Ni2PdPtSi4 (Pm)
functional: RPBE
unit cell volume (8 atoms): 112.8 Å³

VAg2CsSe2S2 (P2)
functional: r2SCAN
volume of the unit cell (8 atoms): 255.1 Å³